Simulation summary

Task: estimate the r2SCAN+rVV10 with HSE06 band edges result for ML lead iodide supported on dicalcium nitride (remark: the sheet didn't stay whole; this method failed a lab check: a barrier's change between two contacts, against spectra).
Answer: hole injection barrier 1.282 eV

Q: What does r²SCAN give for orthorhombic Mg5Pd6Sn (space group Cmmm, no. 65)?
A: The plasma energy ħω_p is 6.07 eV, the Fermi velocity v_F (rms) is 7.82 ×10⁵ m/s, the interconnect figure of merit ρλ is 11.1 ×10⁻¹⁶ Ω m², the minimum plasma frequency is 5.34 eV, the largest principal value of ω_p is 6.46 eV and the resistivity scaling figure of merit ρλ for the best axis is 10.2 ×10⁻¹⁶ Ω m².